Compound; Space group; Method; Other spins edge below the valence band top [eV]; Other spins edge above the conduction band bottom [eV]
tetragonal CaMg₃₀CrO₃₂; P4/mmm; r²SCAN+U; 3.82; 0.09
monoclinic thulium nickelate; -; r²SCAN+U; 0.76; 1.28
triclinic C₁₅H₁₄BrCuN₃O₂; P1̄; r²SCAN+rVV10; 0.08; 1.27
rhombohedral MnCr₂TiO₆; R3; r²SCAN+U; 0.50; 0.02
monoclinic Ba₂VI₆; P2₁/c; r²SCAN+U+rVV10; 0.58; 0.52
KYb(CO3)2; C2/c; r²SCAN; 0.18; 4.51
tetragonal ZnCrAsO₆; P4₂nm; r²SCAN+U; 0.31; 1.48
orthorhombic RbV(HPO₃)₂; Cmc2₁; r²SCAN+U; 1.63; 1.28